DFT results

Task: estimate the r2SCAN+rVV10 result for rhombohedral Ti₅Al₂C₃(0001) deposited on TiO₂(101) (P4₂/mnm) (remark: this method failed a lab check: work of separation).
Answer: interfacial work of separation 3.50 J m⁻²